Simulation summary

hexagonal Mn3Sn (P63/mmc)
functional: DFT-r2SCAN
cell volume V: 132.0 Å³
number of atoms in the cell: 8
volume per atom: 16.50 Å³

ZnRh$_{2}$Ge (#123)
functional: DFT-HSE06
unit cell volume (4 atoms): 54.17 Å³

TaZrSi (#139)
functional: DFT-PBEsol
remark: doubtful: it relaxed to a cell whose proportions differ from the given one's by over 8%
cell volume (12 atoms): 212.9 Å³

Ni$_{5}$Hf (#191)
functional: DFT-r2SCAN
conventional cell volume (6 atoms): 74.10 Å³

SnBi$_{12}$O$_{20}$ (#197)
functional: DFT-r2SCAN
volume of the unit cell: 1080 Å³
number of atoms in the cell: 66

Zn$_{2}$CaGe$_{2}$ (#69)
functional: r2SCAN+SOC
unit cell volume: 383.2 Å³
number of atoms in the cell: 20

PbCsBr$_{3}$ (#63)
functional: PET-MAD-S 1.6 (machine-learned potential)
conventional cell volume (20 atoms): 777.3 Å³

PaNiNaTe$_{3}$ (#11)
functional: r2SCAN+rVV10
volume of the conventional unit cell: 343.1 Å³
number of formula units Z: 2